Computed values

r2SCAN predicts that RbKSeO3 [P-3m1] has a 4p orbital population per Rb atom (occupied states) of 6.0, an occupied Rb 4p band centre relative to the VBM of -9.34 eV, a 3p orbital population per K atom (occupied states) of 6.0, an occupied K 3p band centre relative to the VBM of -11.65 eV, a 4p orbital population per Se atom (occupied states) of 2.2 and an occupied Se 4p band centre relative to the VBM of -4.41 eV.
r2SCAN gives intermetallic Ni₂Pd₉Bi [P4/mmm] a Ni magnetic moment of 1.20 Bohr magnetons.
r2SCAN gives C7H12AgBrN2O7S [P-1] a r²SCAN energy gap without spin-orbit interaction of 2.59 eV.
r2SCAN gives Cd₂Hg₄STe₅ [P3m1] (+1% [11̄00] uniaxial strain) a lowest q = 0 optical phonon frequency ν_opt (minus sign if imaginary) of 13.21 cm^-1.
r2SCAN+rVV10 predicts that lead indium neptunium bromide (PbInNpBr₆) [P3̄1c] has an energy above the hull (EAH) of 71 meV atom⁻¹, a cohesive energy of 3.49 eV per atom, a density ρ of 5.08 g/cm^3 and a DFT+SOC formation energy of -1.257 eV per atom.
MEAM (force field) gives intermetallic Mn₇Co [R3̄m] a compression modulus of 146 GPa.
r2SCAN+rVV10 gives P42/mnm IrO2(110) on Fm-3m RbI(100) a minimum atom–atom distance between film and substrate of 2.57 Å and an interfacial dipole of 2.39 eV.
r2SCAN+rVV10 gives Bi10MnTe7 [P-3m1] a ΔEf of -0.19 eV per atom.
r2SCAN gives iridium platinum silicide (IrPtSi₂) [Pmc2₁] a CIELAB lightness L* of 70, a redness (a*) of 0.00, a CIELAB yellow-blue coordinate b* of -3 and a colour coordinate C* (CIELAB) of 3.
r2SCAN+rVV10 predicts that the (0 1 0) face of rubidium calcium bromide (RbCaBr₃) [Pnma] (top layer half a plane of RbBr, then Br, from the bulk band edges) has a CBM depth below vacuum of 1.27 eV.
r2SCAN+D4 predicts that beta-TeO₃(101̄0) (film thickness 5.7 Å) has a surface energy of 1.53 J m-2.
r2SCAN gives Sr2Ca3Sn4 [P21/c] a smallest tin–tin separation d_min of 2.89 Å, a shortest Ca–Sn distance of 3.21 Å and a shortest Sr–Sn distance of 3.42 Å.
r2SCAN gives Hf₄Ni₂AsP [Pm] a 4p orbital population per As atom (occupied states) of 3.8, an occupied As 4p band center relative to the Fermi level of -4.51 eV, a 3p orbital population per P atom (occupied states) of 3.8 and an occupied P 3p band center relative to the Fermi level of -4.64 eV.
r2SCAN+rVV10 shifted to the HSE06 gap predicts that TlBi₃O₄Cl₂ [Amm2] has a calculated offset of the absorption onset above the band gap of 0.44 eV, an optical absorption edge at 10 μm⁻¹ (direct transitions only) of 4.09 eV, a 589 nm absorption coefficient due to k-conserving transitions of 0.00 per μm and a limiting efficiency of a 0.5-micrometre-thick solar cell based on the direct absorption spectrum of 5.1 %.
PBEsol predicts that CuAsP [P2₁/c] has a density ρ of 5.38 g/cm^3 and an energy relative to competing phases of 50 meV atom⁻¹.
r2SCAN predicts that CoPtZnGa [F-43m] has a largest sphere-integrated spin magnetic moment of 1.54 Bohr magnetons.